Simulation summary

According to r²SCAN, zinc-blende BeO has a cell volume V of 54.93 Å³ and a number of formula units Z of 4.